Computed values

formula & symmetry & functional & bulk modulus under hydrostatic loading [GPa] \\
\hline
AgInSeS & Cc & r²SCAN+rVV10 & 51.1 \\
Bi12O16F5 & P-1 & r2SCAN & 45.5 \\
Zr4CuC2S & P-6m2 & r2SCAN & 138 \\
Ca3In2P4 & Pnnm & r2SCAN & 53.0 \\